First-principles data

| Compound | Space group | Method | Result |
|---|---|---|---|
| KNdCuO3 | C2/m, No. 12 | DFT (r2SCAN) | conventional cell volume (24 atoms) 359.3 Å³ |
| LiCuCoO2 | Pnma, No. 62 | PBE+U | cell volume V 209.2 Å³; number of formula units Z 4; volume per atom 10.46 Å³ |
| ScTiGe | I4/mmm, No. 139 | DFT (r2SCAN) | cell volume 224.4 Å³; number of formula units Z 4 |
| SrSnSe2 | R-3m, No. 166 | DFT-PBEsol | unit cell volume (hexagonal axes) 342.6 Å³; number of atoms in the cell 12 |